Calculations on Mg₂HgCdS₄ in Pmm2, #25 with r2SCAN yield a unit cell volume of 192.3 Å³ and a number of atoms in the cell of 8.
Calculations on Mn₃Co₂PtIr₂ in Fmm2, #42 with r2SCAN (remark: not the ground state; doubtful: the cells may be in different spin or electronic states, so their differences needn't come from the stated change) yield a unit cell volume of 433.9 Å³ and a number of atoms in the cell of 32.
With PET-OMAD-S (machine-learned potential), we obtain for B2 RuTi a cell volume of 28.21 Å³, a number of atoms in the cell of 2 and a volume per atom of 14.10 Å³.
With r2SCAN+rVV10, we obtain for K2Cu3Se3 in C2/m a unit cell volume of 727.7 Å³ and a number of formula units Z of 4.